First-principles data

compound; space group; method; result
Al₂Sn₂O₇; C2/c; GGA-PBEsol; "cell volume 572.0 Å³; number of formula units Z 4"
Li₅Ti₃Ge₂B₅O₂₀; C2; r²SCAN; "cell volume 729.4 Å³; number of atoms in the cell 70; volume per atom 10.42 Å³"
AlIn₂GaP₃Sb; Pm; SevenNet-l3i5 (machine-learned potential); cell volume (8 atoms) 205.2 Å³
Hf₃SnO₈; P2; MACE-MPA-0 (machine-learned potential); "cell volume 149.0 Å³; number of atoms in the cell 12"
PSb₂Te₄; R3̄m; r2SCAN+rVV10; "cell volume (hexagonal axes, 21 atoms) 618.1 Å³; volume per atom 29.43 Å³"
Ga4SnSe7; Pc; BLYP; "cell volume 738.0 Å³; number of formula units Z 2"
Ti₃VO₈; Cmmm; GGA-PBEsol; cell volume (Z = 2) 244.5 Å³
BiInSb₂Te₆; Imm2; r²SCAN; "cell volume 648.5 Å³; number of atoms in the cell 20"